crystal & symmetry & functional & real part of the dielectric constant at a wavelength of 633 nm & absorptive part ε$_2$ of the complex permittivity for 633 nm light \\
\hline
SrNi4B4 & P42/n & DFT-r2SCAN & -1.3 & 15 \\